At the DFT-r2SCAN level, BaNi2Ga (R-3m) shows a principal EFG component V_zz at the Ba site of -19.3 ×10²¹ V/m², an electric field gradient asymmetry η at the barium nucleus of 0.00, an absolute value of eQV_zz/h at the barium nucleus of 110 MHz, a maximum barium nuclear quadrupole resonance (NQR) frequency of 55.1 MHz, a principal EFG component V_zz at the Ni site of 4.55 ×10²¹ V/m² and an electric field gradient asymmetry η at the nickel nucleus of 0.00.

According to DFT-r2SCAN, Sr₅O₁₃As₃ (P6₃/m, hexagonal) has a principal EFG component V_zz at the As site of 0.92 ×10²¹ V/m², an electric field gradient asymmetry η at the arsenic nucleus of 0.00, an absolute value of eQV_zz/h at the arsenic nucleus of 6.88 MHz and a maximum arsenic nuclear quadrupole resonance (NQR) frequency of 3.44 MHz.

At the DFT-r2SCAN level, YKP₂O₇ (Cmcm, orthorhombic) shows a principal EFG component V_zz at the K site of 1.14 ×10²¹ V/m², an electric field gradient asymmetry η at the potassium nucleus of 0.33, an absolute value of eQV_zz/h at the potassium nucleus of 1.66 MHz, a maximum potassium nuclear quadrupole resonance (NQR) frequency of 0.848 MHz, a principal EFG component V_zz at the Y site of 3.28 ×10²¹ V/m² and an electric field gradient asymmetry η at the yttrium nucleus of 0.66.

At the DFT-r2SCAN level, TiCuSiP (P4/nmm) shows a principal EFG component V_zz at the Ti site of 0.20 ×10²¹ V/m², an electric field gradient asymmetry η at the titanium nucleus of 0.00, an absolute value of eQV_zz/h at the titanium nucleus of 1.20 MHz, a maximum titanium nuclear quadrupole resonance (NQR) frequency of 0.257 MHz, a principal EFG component V_zz at the Cu site of 2.20 ×10²¹ V/m² and an electric field gradient asymmetry η at the copper nucleus of 0.00.

At the r²SCAN+U level, FeK₂P₂O₇ (P-42₁m, tetragonal) shows a principal EFG component V_zz at the P site of 6.34 ×10²¹ V/m² and an electric field gradient asymmetry η at the phosphorus nucleus of 0.44.

According to DFT-r2SCAN, ScPdYSe₃ (Cmcm, orthorhombic) has a principal EFG component V_zz at the Y site of 3.94 ×10²¹ V/m², an electric field gradient asymmetry η at the yttrium nucleus of 0.77, a principal EFG component V_zz at the Sc site of 0.89 ×10²¹ V/m², an electric field gradient asymmetry η at the scandium nucleus of 0.87, an absolute value of eQV_zz/h at the scandium nucleus of 4.75 MHz and a maximum scandium nuclear quadrupole resonance (NQR) frequency of 0.936 MHz.

According to DFT-r2SCAN, V5CrAl2 (I4/mmm) has a principal EFG component V_zz at the Cr site of 3.74 ×10²¹ V/m², an electric field gradient asymmetry η at the chromium nucleus of 0.00, an absolute value of eQV_zz/h at the chromium nucleus of 13.6 MHz, a maximum chromium nuclear quadrupole resonance (NQR) frequency of 6.79 MHz, a principal EFG component V_zz at the Al site of -1.13 ×10²¹ V/m² and an electric field gradient asymmetry η at the aluminum nucleus of 0.00.

At the r²SCAN+U level, FeCe₂O₅ (Pnma, orthorhombic) shows a principal EFG component V_zz at the Fe site of -5.08 ×10²¹ V/m² and an electric field gradient asymmetry η at the iron nucleus of 0.04.

According to r²SCAN+rVV10, AlBi₂Se₂BrCl₄ (P-1, triclinic) has a principal EFG component V_zz at the Al site of 0.93 ×10²¹ V/m², an electric field gradient asymmetry η at the aluminum nucleus of 0.60, an absolute value of eQV_zz/h at the aluminum nucleus of 3.31 MHz and a maximum aluminum nuclear quadrupole resonance (NQR) frequency of 0.936 MHz.

According to r²SCAN+U, Eu2MgNpO6 (C2/m) has a principal EFG component V_zz at the Mg site of 1.87 ×10²¹ V/m², an electric field gradient asymmetry η at the magnesium nucleus of 0.24, an absolute value of eQV_zz/h at the magnesium nucleus of 9.01 MHz and a maximum magnesium nuclear quadrupole resonance (NQR) frequency of 2.67 MHz.

According to DFT-r2SCAN, SnInLi₂ (Pmmn, orthorhombic) has a principal EFG component V_zz at the Li site of -0.01 ×10²¹ V/m², a principal EFG component V_zz at the In site of 2.21 ×10²¹ V/m², an electric field gradient asymmetry η at the indium nucleus of 0.15, an absolute value of eQV_zz/h at the indium nucleus of 41.3 MHz, a maximum indium nuclear quadrupole resonance (NQR) frequency of 6.87 MHz and a principal EFG component V_zz at the Sn site of 4.46 ×10²¹ V/m².

According to DFT-r2SCAN, Y2MnScS6 (P21/c) has a principal EFG component V_zz at the Y site of -6.29 ×10²¹ V/m², an electric field gradient asymmetry η at the yttrium nucleus of 0.42, a principal EFG component V_zz at the Mn site of -2.45 ×10²¹ V/m², an electric field gradient asymmetry η at the manganese nucleus of 0.42, an absolute value of eQV_zz/h at the manganese nucleus of 19.6 MHz and a maximum manganese nuclear quadrupole resonance (NQR) frequency of 5.69 MHz.

According to DFT-r2SCAN, Zn₃RhSc₂ (R-3m, rhombohedral) has a principal EFG component V_zz at the Sc site of 1.09 ×10²¹ V/m², an electric field gradient asymmetry η at the scandium nucleus of 0.00, an absolute value of eQV_zz/h at the scandium nucleus of 5.79 MHz, a maximum scandium nuclear quadrupole resonance (NQR) frequency of 1.24 MHz, a principal EFG component V_zz at the Rh site of -0.32 ×10²¹ V/m² and an electric field gradient asymmetry η at the rhodium nucleus of 0.00.

According to r²SCAN+rVV10, C8H12Ag2N4O6S (C2/c) has a principal EFG component V_zz at the Ag site of -19.3 ×10²¹ V/m², an electric field gradient asymmetry η at the silver nucleus of 0.72, a principal EFG component V_zz at the S site of 0.31 ×10²¹ V/m², an electric field gradient asymmetry η at the sulfur nucleus of 0.89, an absolute value of eQV_zz/h at the sulfur nucleus of 0.520 MHz and a maximum sulfur nuclear quadrupole resonance (NQR) frequency of 0.292 MHz.

At the DFT-r2SCAN level, Bi₂Rh₃La₂ (I2₁3, cubic) shows a principal EFG component V_zz at the La site of -2.95 ×10²¹ V/m², an electric field gradient asymmetry η at the lanthanum nucleus of 0.00, an absolute value of eQV_zz/h at the lanthanum nucleus of 14.7 MHz, a maximum lanthanum nuclear quadrupole resonance (NQR) frequency of 3.15 MHz, a principal EFG component V_zz at the Rh site of -11.2 ×10²¹ V/m² and an electric field gradient asymmetry η at the rhodium nucleus of 0.01.

At the DFT-r2SCAN level, V12Zn3Ge (Pmmm) shows a principal EFG component V_zz at the Ge site of 1.27 ×10²¹ V/m², an electric field gradient asymmetry η at the germanium nucleus of 0.68, an absolute value of eQV_zz/h at the germanium nucleus of 6.01 MHz and a maximum germanium nuclear quadrupole resonance (NQR) frequency of 0.963 MHz.

According to DFT-r2SCAN, GaZnCuTi (Pmmm, orthorhombic) has a principal EFG component V_zz at the Ga site of 8.29 ×10²¹ V/m², an electric field gradient asymmetry η at the gallium nucleus of 0.01, an absolute value of eQV_zz/h at the gallium nucleus of 34.3 MHz and a maximum gallium nuclear quadrupole resonance (NQR) frequency of 17.1 MHz.

At the r²SCAN+rVV10 level, C₁₂H₉ClN₄Pt (C2/c, monoclinic) shows a principal EFG component V_zz at the Cl site of 12.4 ×10²¹ V/m², an electric field gradient asymmetry η at the chlorine nucleus of 0.20, an absolute value of eQV_zz/h at the chlorine nucleus of 24.5 MHz and a maximum chlorine nuclear quadrupole resonance (NQR) frequency of 12.3 MHz.

At the DFT-r2SCAN level, Sn₃GaV₁₂ (Pmmm, orthorhombic) shows a principal EFG component V_zz at the Ga site of -1.54 ×10²¹ V/m², an electric field gradient asymmetry η at the gallium nucleus of 0.65, an absolute value of eQV_zz/h at the gallium nucleus of 6.38 MHz and a maximum gallium nuclear quadrupole resonance (NQR) frequency of 3.41 MHz.

At the r²SCAN+rVV10 level, AlPS₄ (P-42c, tetragonal) shows a principal EFG component V_zz at the Al site of -1.28 ×10²¹ V/m², an electric field gradient asymmetry η at the aluminum nucleus of 0.09, an absolute value of eQV_zz/h at the aluminum nucleus of 4.54 MHz, a maximum aluminum nuclear quadrupole resonance (NQR) frequency of 1.36 MHz, a principal EFG component V_zz at the P site of -0.28 ×10²¹ V/m² and an electric field gradient asymmetry η at the phosphorus nucleus of 0.93.

According to DFT-r2SCAN, InCo₃B (Pm-3m, cubic) has a principal EFG component V_zz at the Co site of -6.73 ×10²¹ V/m², an electric field gradient asymmetry η at the cobalt nucleus of 0.27, an absolute value of eQV_zz/h at the cobalt nucleus of 68.4 MHz, a maximum cobalt nuclear quadrupole resonance (NQR) frequency of 14.5 MHz, a principal EFG component V_zz at the In site of 1.27 ×10²¹ V/m² and an electric field gradient asymmetry η at the indium nucleus of 0.00.

At the DFT-r2SCAN level, Nb₆Ta₅Sb (Immm, orthorhombic) shows a principal EFG component V_zz at the Sb site of 3.16 ×10²¹ V/m², an electric field gradient asymmetry η at the antimony nucleus of 0.67, an absolute value of eQV_zz/h at the antimony nucleus of 41.5 MHz and a maximum antimony nuclear quadrupole resonance (NQR) frequency of 11.6 MHz.

According to DFT-r2SCAN, Zn₂Ir₄TiMg (P4/mmm, tetragonal) has a principal EFG component V_zz at the Mg site of 0.10 ×10²¹ V/m², an electric field gradient asymmetry η at the magnesium nucleus of 0.00, an absolute value of eQV_zz/h at the magnesium nucleus of 0.461 MHz, a maximum magnesium nuclear quadrupole resonance (NQR) frequency of 0.138 MHz, a principal EFG component V_zz at the Ti site of -0.41 ×10²¹ V/m² and an electric field gradient asymmetry η at the titanium nucleus of 0.00.

At the DFT-r2SCAN level, GaZnZr₆ (Pm-3, cubic) shows a principal EFG component V_zz at the Zr site of 12.1 ×10²¹ V/m², an electric field gradient asymmetry η at the zirconium nucleus of 0.12, an absolute value of eQV_zz/h at the zirconium nucleus of 51.3 MHz, a maximum zirconium nuclear quadrupole resonance (NQR) frequency of 15.3 MHz, a principal EFG component V_zz at the Zn site of 0.00 ×10²¹ V/m² and a principal EFG component V_zz at the Ga site of 0.00 ×10²¹ V/m².

At the DFT-r2SCAN level, PaLiN₂ (I4₁/amd, tetragonal) shows a principal EFG component V_zz at the Li site of 0.22 ×10²¹ V/m², an electric field gradient asymmetry η at the lithium nucleus of 0.00, an absolute value of eQV_zz/h at the lithium nucleus of 0.213 MHz, a maximum lithium nuclear quadrupole resonance (NQR) frequency of 0.106 MHz, a principal EFG component V_zz at the Pa site of -2.95 ×10²¹ V/m² and an electric field gradient asymmetry η at the protactinium nucleus of 0.00.

At the r²SCAN+rVV10 level, CuSbAs₂ (I-42d, tetragonal) shows a principal EFG component V_zz at the Cu site of 0.09 ×10²¹ V/m², an electric field gradient asymmetry η at the copper nucleus of 0.00, an absolute value of eQV_zz/h at the copper nucleus of 0.488 MHz, a maximum copper nuclear quadrupole resonance (NQR) frequency of 0.244 MHz, a principal EFG component V_zz at the Sb site of -0.55 ×10²¹ V/m² and an electric field gradient asymmetry η at the antimony nucleus of 0.00.

At the DFT-r2SCAN level, Rb6AmO6 (R-3) shows a principal EFG component V_zz at the Rb site of -11.5 ×10²¹ V/m², an electric field gradient asymmetry η at the rubidium nucleus of 0.76, an absolute value of eQV_zz/h at the rubidium nucleus of 37.1 MHz, a maximum rubidium nuclear quadrupole resonance (NQR) frequency of 20.3 MHz, a principal EFG component V_zz at the O site of 5.85 ×10²¹ V/m² and an electric field gradient asymmetry η at the oxygen nucleus of 0.30.

At the DFT-r2SCAN level, skutterudite Ru₄YP₁₂ shows a principal EFG component V_zz at the Y site of 0.00 ×10²¹ V/m², a principal EFG component V_zz at the Ru site of 8.81 ×10²¹ V/m², an electric field gradient asymmetry η at the ruthenium nucleus of 0.00, an absolute value of eQV_zz/h at the ruthenium nucleus of 98.0 MHz, a maximum ruthenium nuclear quadrupole resonance (NQR) frequency of 29.4 MHz and a principal EFG component V_zz at the P site of -5.68 ×10²¹ V/m².

According to DFT-r2SCAN, ScSrAsH₂ (Cmcm, orthorhombic) has a principal EFG component V_zz at the Sr site of 0.40 ×10²¹ V/m², an electric field gradient asymmetry η at the strontium nucleus of 0.12, an absolute value of eQV_zz/h at the strontium nucleus of 2.95 MHz, a maximum strontium nuclear quadrupole resonance (NQR) frequency of 0.491 MHz, a principal EFG component V_zz at the Sc site of -0.46 ×10²¹ V/m² and an electric field gradient asymmetry η at the scandium nucleus of 0.09.

At the DFT-r2SCAN level, In₆Pd₄La (P-6m2, hexagonal) shows a principal EFG component V_zz at the La site of -6.91 ×10²¹ V/m², an electric field gradient asymmetry η at the lanthanum nucleus of 0.00, an absolute value of eQV_zz/h at the lanthanum nucleus of 34.4 MHz and a maximum lanthanum nuclear quadrupole resonance (NQR) frequency of 7.37 MHz.

According to r²SCAN+rVV10, GaIrCa₂ (R3m, rhombohedral) has a principal EFG component V_zz at the Ga site of 13.4 ×10²¹ V/m², an electric field gradient asymmetry η at the gallium nucleus of 0.00, an absolute value of eQV_zz/h at the gallium nucleus of 55.6 MHz and a maximum gallium nuclear quadrupole resonance (NQR) frequency of 27.8 MHz.

According to DFT-r2SCAN, Ga₄Ca₃Ge₂ (P-62m, hexagonal) has a principal EFG component V_zz at the Ca site of 1.50 ×10²¹ V/m², an electric field gradient asymmetry η at the calcium nucleus of 0.47, an absolute value of eQV_zz/h at the calcium nucleus of 1.48 MHz, a maximum calcium nuclear quadrupole resonance (NQR) frequency of 0.310 MHz, a principal EFG component V_zz at the Ge site of -14.9 ×10²¹ V/m² and an electric field gradient asymmetry η at the germanium nucleus of 0.00.